Simulation summary

Task: estimate the SevenNet-0 (machine-learned potential) result for the (11-20) surface plane of IrCo [P-6m2] (thickness t = 6.6 Å).
Answer: surface energy 2.75 J/m2